Calculated properties

RbCa2AsBr2 (space group #164)
functional: r2SCAN+rVV10
magnetic moment per formula unit: 0.00 μB

Sc2Mg5Pt5Sn3 (space group #5)
functional: PBE
total spin moment per formula unit: 0.00 μB

Pt2VNiGe2 (space group #115)
functional: LDA
remark: another spin order may be lower
magnetic moment per formula unit: 1.28 μB

NaCo2P2 (space group #139)
functional: r²SCAN
net magnetic moment per f.u.: 0.00 Bohr magnetons

LiFe2O3 (space group #12)
functional: r2SCAN+U
magnetic moment: 0.00 μB/formula unit

Th3O4TeSe (space group #107)
functional: r²SCAN
total spin moment: 0.00 μB/formula unit

Tb3AlC (space group Pm-3m)
functional: r²SCAN
remark: 4f moments left out
net moment per formula unit: 0.00 μB

ZrCo5 (space group F-43m)
functional: PBEsol+SOC
net moment per formula unit: 6.60 μB

Ni8N (space group Fm-3m)
functional: r²SCAN
magnetic moment: 3.70 μB/formula unit

Ca2AuAs (space group #225)
functional: r²SCAN
total spin moment: 0.00 μB per formula unit

AgLuS2 (space group #109)
functional: r2SCAN+rVV10
total magnetic moment: 0.00 μB/formula unit

Sn2C (space group Cmcm)
functional: r²SCAN
total magnetic moment: 0.00 μB per formula unit